Simulation summary

I1 Mg1 S2 Sb1 in C2/m, monoclinic by r2SCAN+rVV10 => electron mass within layers 0.36 m_e, electron density of states mass 1.4 m_e, effective density of conduction states at 300 K 4.1e+19 per cm³, distance to the next conduction band 0.56 eV, hole mass 0.87 m_e, hole mass within layers 0.90 m_e
Ge2 I6 V1 in C2/m, monoclinic by r2SCAN+U+rVV10 => electron mass within layers 0.45 m_e, electron density of states mass 1.4 m_e, effective density of conduction states at 300 K 4.1e+19 per cm³, distance to the next conduction band of its spin 0.02 eV, distance to the conduction bottom of the other spin 0.02 eV, hole mass 1.3 m_e
Hg2GeO4 in Fddd by r2SCAN meta-GGA => electron mass within layers 0.35 m_e, electron density of states mass 0.46 m_e, effective density of conduction states at 300 K 7.8e+18 per cm³, distance to the next conduction band 2.68 eV, hole mass 3.3 m_e, hole mass within layers 2.7 m_e
Li2 O3 Se1 in P-1, triclinic by r2SCAN+rVV10 => electron mass within layers 1.3 m_e, electron density of states mass 1.4 m_e, effective density of conduction states at 300 K 4.2e+19 per cm³, distance to the next conduction band 0.44 eV, hole mass 3.4 m_e, hole mass within layers 3.4 m_e
Sm(HSeO3)(SeO3)·2H2O in P212121, orthorhombic by r2SCAN+rVV10 => electron mass within layers 2.5 m_e, electron density of states mass 7.1 m_e, effective density of conduction states at 300 K 4.8e+20 per cm³, distance to the next conduction band 0.00 eV, hole mass 9.7 m_e, hole mass within layers 7.8 m_e
Ca1 P1 S4 in P-1, triclinic by r2SCAN+rVV10 => electron mass within layers 1.7 m_e, electron density of states mass 3.3 m_e, effective density of conduction states at 300 K 1.5e+20 per cm³, distance to the next conduction band 0.36 eV, hole mass 3.6 m_e, hole mass within layers 3.9 m_e
ordered HfSe1.5S0.5 in Pmn21, orthorhombic by r2SCAN+rVV10 => electron mass within layers 0.47 m_e, electron density of states mass 2.3 m_e, effective density of conduction states at 300 K 8.6e+19 per cm³, distance to the next conduction band 0.00 eV, hole mass 0.39 m_e, hole mass within layers 0.28 m_e
calcium chlorite in Ccce, orthorhombic by r2SCAN+rVV10 => electron mass within layers 0.64 m_e, electron density of states mass 0.77 m_e, effective density of conduction states at 300 K 1.7e+19 per cm³, distance to the next conduction band 0.77 eV, hole mass 3.9 m_e, hole mass within layers 4.2 m_e
C3H2AgN3O2 in P21/c by r2SCAN+rVV10 => electron mass within layers 3.0 m_e, electron density of states mass 3.5 m_e, effective density of conduction states at 300 K 1.6e+20 per cm³, distance to the next conduction band 0.12 eV, hole mass 11 m_e, hole mass within layers 7.2 m_e
radium palladium chloride RaPdCl5 in Immm, orthorhombic by r2SCAN+rVV10 => electron mass within layers 0.11 m_e, electron density of states mass 1.0 m_e, effective density of conduction states at 300 K 2.6e+19 per cm³, distance to the next conduction band of its spin 0.83 eV, hole mass 0.13 m_e, hole mass within layers 0.086 m_e
Bi1 O3 Sb1 in Pnnm, orthorhombic by r2SCAN+rVV10 => electron mass within layers 0.58 m_e, electron density of states mass 1.8 m_e, effective density of conduction states at 300 K 5.9e+19 per cm³, distance to the next conduction band 0.00 eV, hole mass 1.4 m_e, hole mass within layers 0.97 m_e
KCaAsO4·8H2O in Amm2 by r2SCAN+rVV10 => electron mass within layers 0.55 m_e, electron density of states mass 0.55 m_e, effective density of conduction states at 300 K 1e+19 per cm³, distance to the next conduction band 2.58 eV, hole mass 9.9 m_e, hole mass within layers 7.3 m_e
F2 K1 O2 in C2/m, monoclinic by r2SCAN+rVV10 => electron mass within layers 11 m_e, electron density of states mass 12 m_e, effective density of conduction states at 300 K 1e+21 per cm³, distance to the next conduction band of its spin 0.65 eV, hole mass 16 m_e, hole mass within layers 23 m_e
Cl1 H2 S2 Y1 in P21/m, monoclinic by r2SCAN+rVV10 => electron mass within layers 0.65 m_e, electron density of states mass 0.89 m_e, effective density of conduction states at 300 K 2.1e+19 per cm³, distance to the next conduction band 0.71 eV, hole mass 1.1 m_e, hole mass within layers 0.79 m_e
MnOCl in P21/m by r2SCAN+U+rVV10 => electron mass within layers 0.61 m_e, electron density of states mass 2.2 m_e, effective density of conduction states at 300 K 8.5e+19 per cm³, distance to the next conduction band of its spin 0.26 eV, hole mass 2.1 m_e, hole mass within layers 2.1 m_e
In2Se3 in C2/m by r2SCAN+rVV10 => electron mass within layers 0.15 m_e, electron density of states mass 0.14 m_e, effective density of conduction states at 300 K 1.3e+18 per cm³, distance to the next conduction band 0.63 eV, hole mass 0.83 m_e, hole mass within layers 0.85 m_e
Co(C10H8N2)(C2O4) in C2, monoclinic by r2SCAN+rVV10 => electron mass within layers 4.8 m_e, electron density of states mass 7.7 m_e, effective density of conduction states at 300 K 5.4e+20 per cm³, distance to the next conduction band of its spin 0.06 eV, hole mass 5.1 m_e, hole mass within layers 3.4 m_e
GdCrCl6 in C2 by r2SCAN+U+rVV10 => electron mass within layers 6.8 m_e, electron density of states mass 4.5 m_e, effective density of conduction states at 300 K 2.4e+20 per cm³, distance to the next conduction band of its spin 0.05 eV, distance to the conduction bottom of the other spin 1.12 eV, hole mass 3.7 m_e
F8 H2 Pd1 Tl1 in P-1, triclinic by r2SCAN+rVV10 => electron mass within layers 0.94 m_e, electron density of states mass 1.0 m_e, effective density of conduction states at 300 K 2.6e+19 per cm³, distance to the next conduction band of its spin 0.21 eV, hole mass 9.4 m_e, hole mass within layers 7.9 m_e
Nb2SiS10 in P21212 by r2SCAN+rVV10 => electron mass within layers 6.7 m_e, electron density of states mass 8.2 m_e, effective density of conduction states at 300 K 5.9e+20 per cm³, distance to the next conduction band of its spin 0.01 eV, hole mass 5.1 m_e, hole mass within layers 3.9 m_e